AgAu4Zr [F-43m]
functional: HSE06
volume of the unit cell: 450.7 Å³
number of formula units Z: 4

AlCrGa2O6 [R3]
functional: SevenNet-l3i5 (machine-learned potential)
unit cell volume (hexagonal axes, Z = 3): 293.0 Å³

In2La3 [Immm]
functional: PBEsol
volume of the conventional unit cell: 304.9 Å³
number of formula units Z: 2

Ba2O6SnTa [P4/mmm]
functional: PBE
cell volume: 151.3 Å³
number of atoms in the cell: 10

wurtzite zinc telluride [P6_3mc]
functional: r2SCAN
conventional cell volume: 114.3 Å³
number of formula units Z: 2

Ba2BiLuO6 [Fm-3m]
functional: PBEsol
unit cell volume (40 atoms): 615.6 Å³

zinc-blende ZnS [F-43m]
functional: PBEsol
volume of the unit cell: 153.5 Å³
number of atoms in the cell: 8
volume per atom: 19.19 Å³

Pb2S3Sn [P-3m1]
functional: PBEsol
unit cell volume (Z = 1): 150.3 Å³
volume per atom: 25.04 Å³